## orthorhombic perovskite CaCrO3
DFT-r2SCAN results
magnetisation: 0.00 T
lead of parallel spins over the best other order: -25 meV per magnetic atom

## CaAg7F12 in Immm
DFT-r2SCAN results
magnetisation: 0.037 T
spin polarisation at Fermi level: 1 %

## orthorhombic AgBr6LiU in Pnn2
r2SCAN+U results
magnetisation: 0.086 T

## orthorhombic CrFe14Si in Cmmm
DFT-r2SCAN results
magnetisation: 2.05 T
spin polarisation at Fermi level: -38 %

## Sr2CeInS5 in Cmc21
r2SCAN+rVV10 results
magnetisation: 0.052 T

## Sr14Al8As3 in R-3
DFT-r2SCAN results
magnetisation: 0.037 T
spin polarisation at Fermi level: 59 %

## orthorhombic BaCoPuSe3 in Cmcm
r2SCAN+rVV10 results
magnetisation: 0.22 T
spin polarisation at Fermi level: 100 %

## rhombohedral F6NiSi in R-3
r2SCAN+U results
magnetisation: 0.27 T